compound  symmetry  method  remark  result
Co3Ni4  I4/mmm  PET-OMat-S (machine-learned potential)  -  volume of the unit cell 151.0 Å³; number of atoms in the cell 14
SrRuO3(O2)  C2/m  DFT-r2SCAN  -  unit cell volume 413.6 Å³; number of formula units Z 4
La2FeAlO6  R-3  CHGNet 0.3.0 (machine-learned potential)  -  unit-cell volume (hexagonal axes) 354.5 Å³; number of atoms in the cell 30
Ti2V11  R-3m  DFT-r2SCAN  -  unit-cell volume (hexagonal axes, Z = 3) 555.8 Å³
TlNiInBr6  P312  r2SCAN+U+rVV10  -  unit cell volume 284.8 Å³; number of atoms in the cell 9
TaMo2B3  Cmcm  DFT-PBE  -  unit cell volume 257.0 Å³; number of atoms in the cell 24
NbFeB  P-62m  DFT-r2SCAN  -  cell volume V 99.99 Å³; number of formula units Z 3
FeGa2  P4/mmm  optB88-vdW  not the ground state; doubtful  unit-cell volume (3 atoms) 46.10 Å³
WMoS2Se2  P-6m2  GFN1-xTB (tight binding)  -  conventional cell volume (6 atoms) 109.2 Å³; volume per atom 18.20 Å³
Ni2GeSi  P4/nmm  DFT-r2SCAN  -  unit-cell volume 97.22 Å³; number of atoms in the cell 8; volume per atom 12.15 Å³
CdHg4STe4  Imm2  DFT (LDA)  -  unit cell volume 636.9 Å³; number of atoms in the cell 20
CdI2-type germanium(II) iodide  -  r2SCAN+rVV10  -  unit cell volume (Z = 1) 106.5 Å³
CaLiAs  P-6m2  DFT-PBEsol  -  conventional cell volume (Z = 1) 62.80 Å³
spinel zinc aluminum sulfide  -  MACE-MPA-0 (machine-learned potential)  -  unit cell volume (Z = 8) 1030 Å³
YB2C  Pbam  r2SCAN+D3(BJ)  -  unit cell volume 170.3 Å³; number of formula units Z 4; volume per atom 10.64 Å³
Na2MgHfTe4  P2/m  r2SCAN+rVV10  -  volume of the conventional unit cell 226.9 Å³; number of atoms in the cell 8